orthorhombic ScSrAsH2 in Cmcm by r²SCAN => r.m.s. amplitude of vibration of arsenic parallel to the a axis at 298 K 0.069 Å, rms displacement of As along the b axis at 298 K 0.097 Å, r.m.s. amplitude of thermal vibration of As along the c-axis at T = 298 K 0.077 Å, r.m.s. amplitude of vibration of hydrogen parallel to the a axis at 298 K 0.156 Å, rms displacement of H along the b axis at 298 K 0.140 Å, r.m.s. amplitude of thermal vibration of H along the c-axis at T = 298 K 0.156 Å